According to r2SCAN, ScZn12 (I4/mmm) has a volume of the conventional unit cell of 381.7 Å³ and a number of atoms in the cell of 26.
At the r2SCAN+D3(BJ)-ATM level, ScSeCl (P6_3mc) shows a volume of the conventional unit cell of 149.9 Å³, a number of formula units Z of 2 and a volume per atom of 24.98 Å³.